{"compound": "BaSrFe2O6", "space_group": "#123", "method": "OFR2", "magnetic moment per formula unit [μB]": 7.32}